Calculated properties

- BaGa2Te4 in P4/nbm: r2SCAN+rVV10 gravimetric heat capacity at constant volume (298 K) 0.215 J g⁻¹ K⁻¹
- PtAlIrO6 in P-31c: r²SCAN nearest-neighbour bond length d(Al–O) 1.88 angstrom, nearest-neighbour bond length d(Ir–O) 1.95 angstrom, nearest-neighbour bond length d(Pt–O) 2.02 angstrom
- CsTl2PuI6 in P1: r2SCAN+rVV10 net magnetic moment μ 0.00 Bohr magnetons per atom
- Na2CuH3 in Cmce, Co substitutional on Cu (CoCu), in equilibrium with the phases into which the crystal would decompose: r2SCAN with HSE06 band edges defect formation energy at the valence band maximum (q = +2) -0.02 eV, defect formation energy at the valence band maximum (q = +1) 0.16 eV, defect formation energy at the valence band maximum (q = 0) 1.50 eV, defect formation energy at the valence band maximum (q = -1) 4.21 eV, defect formation energy at the valence band maximum (q = -2) 7.86 eV